Computed values

crystal; space group; system; method; remark; result
Mg3N2; P63/mmc; -; DFT-r2SCAN; -; mean atomic volume 13 A^3/atom
Sc2Ti2O7; C2/m; -; DFT-r2SCAN; -; "theoretical density 3.43 g/cc; E_coh 6.95 eV per atom"
double perovskite Sr₂CaMoO₆; -; N_O center, Wyckoff position 4e at (0.36, 0.23, 0.05); DFT-HSE06; further charges may be stable; "ε(2+/3+) − Ev 1.21 eV; Ec − ε(2+/3+) 2.57 eV; ε(-/2+) − Ev 2.11 eV; Ec − ε(-/2+) 1.68 eV"
Rb₂MoCl₂F₄; C2/m; -; r2SCAN+U shifted to the HSE06 gap; -; "long-wavelength refractive index 1.64; high-frequency relative permittivity 2.68; real part of the complex refractive index at 589 nm 1.66; zero-frequency electronic birefringence Δn(0) 0.105; birefringence at a wavelength of 589 nm 0.116; direct optical absorption onset E_onset at 1 μm⁻¹ 2.77 eV"